First-principles data

According to r2SCAN meta-GGA, BaSrF (space group P4/nmm) has a reflectance difference between polarizations at 633 nm of 24 points, an avg. imaginary dielectric constant from band-to-band transitions (800–2500 nm) of 15.4, a volume-normalized absorption cross-section of a small spherical particle in water, averaged over λ = 700–1350 nm of 15.0 μm² per μm³ and a volume-normalized absorption cross-section of a small spherical particle in water, averaged over λ = 400–700 nm of 55.3 μm² per μm³. According to r²SCAN+rVV10, La$_{4}$SbTe$_{2}$ (space group I$\bar{4}$2d) has a reflectance difference between polarizations at 633 nm of 4 points and an a* minus b* in the CIE L*a*b* colour space of 31.7.